At the WC level, magnesium boron nitride in No. 194 shows a relative energy E_rel (reference: P4/mmm structure) of 3.16 meV per atom.